Crystal; Space group; Functional; Result
Ga3V8Mo4S24; P1; r²SCAN shifted to the HSE06 gap; "calculated absorption edge offset above E_g 0.11 eV; direct absorption edge (α = 10 μm⁻¹) 1.92 eV; α at 589 nm (direct transitions only) 15 per μm; ideal solar cell efficiency η (thickness L = 0.5 μm, direct absorption) 26.9 %"
NaCoZrSe3; P21/m; r²SCAN shifted to the HSE06 gap; "calculated absorption edge offset above E_g 0.24 eV; direct absorption edge (α = 10 μm⁻¹) 1.72 eV; α at 589 nm (direct transitions only) 13 per μm; ideal solar cell efficiency η (thickness L = 0.5 μm, direct absorption) 23.4 %"
Sr2LaRuO6; P21/c; r²SCAN shifted to the HSE06 gap; "calculated absorption edge offset above E_g 0.44 eV; direct absorption edge (α = 10 μm⁻¹) 3.12 eV; α at 589 nm (direct transitions only) 0.00 per μm; ideal solar cell efficiency η (thickness L = 0.5 μm, direct absorption) 4.4 %"
BaAg2IrF8; P2/m; r²SCAN shifted to the HSE06 gap; "calculated absorption edge offset above E_g 0.00 eV; direct absorption edge (α = 10 μm⁻¹) 2.34 eV; α at 589 nm (direct transitions only) 2.9 per μm; ideal solar cell efficiency η (thickness L = 0.5 μm, direct absorption) 26.8 %"
LiUN2; I41/amd; r²SCAN shifted to the HSE06 gap; "calculated absorption edge offset above E_g 0.36 eV; direct absorption edge (α = 10 μm⁻¹) 2.57 eV; α at 589 nm (direct transitions only) 0.00 per μm; ideal solar cell efficiency η (thickness L = 0.5 μm, direct absorption) 9.4 %"
Sr2GeAs2; P21/c; r²SCAN+rVV10 shifted to the HSE06 gap; "calculated absorption edge offset above E_g 0.39 eV; direct absorption edge (α = 10 μm⁻¹) 1.65 eV; α at 589 nm (direct transitions only) 23 per μm; ideal solar cell efficiency η (thickness L = 0.5 μm, direct absorption) 20.9 %"
CaAu2Br8; I422; r²SCAN+rVV10 shifted to the HSE06 gap; "calculated absorption edge offset above E_g 0.07 eV; direct absorption edge (α = 10 μm⁻¹) 1.96 eV; ideal solar cell efficiency η (thickness L = 0.5 μm, direct absorption) 29.9 %"
MgNb4O10; P1; r²SCAN shifted to the HSE06 gap; "calculated absorption edge offset above E_g 0.06 eV; direct absorption edge (α = 10 μm⁻¹) 1.75 eV; α at 589 nm (direct transitions only) 25 per μm; ideal solar cell efficiency η (thickness L = 0.5 μm, direct absorption) 31.3 %"
RbGaSbH; P3m1; r²SCAN+rVV10 shifted to the HSE06 gap; "calculated absorption edge offset above E_g 0.02 eV; direct absorption edge (α = 10 μm⁻¹) 1.88 eV; α at 589 nm (direct transitions only) 12 per μm; ideal solar cell efficiency η (thickness L = 0.5 μm, direct absorption) 31.9 %"
LuAgSe2; P-3m1; r²SCAN shifted to the HSE06 gap; "calculated absorption edge offset above E_g 0.57 eV; direct absorption edge (α = 10 μm⁻¹) 2.82 eV; α at 589 nm (direct transitions only) 0.00 per μm; ideal solar cell efficiency η (thickness L = 0.5 μm, direct absorption) 7.7 %"
NaBa2Fe2N3; C2/c; r²SCAN shifted to the HSE06 gap; "calculated absorption edge offset above E_g 0.06 eV; direct absorption edge (α = 10 μm⁻¹) 1.77 eV; α at 589 nm (direct transitions only) 14 per μm; ideal solar cell efficiency η (thickness L = 0.5 μm, direct absorption) 29.3 %"
BaSi7P10; P1; r²SCAN shifted to the HSE06 gap; "calculated absorption edge offset above E_g 0.31 eV; direct absorption edge (α = 10 μm⁻¹) 2.59 eV; α at 589 nm (direct transitions only) 4.1 per μm; ideal solar cell efficiency η (thickness L = 0.5 μm, direct absorption) 22.9 %"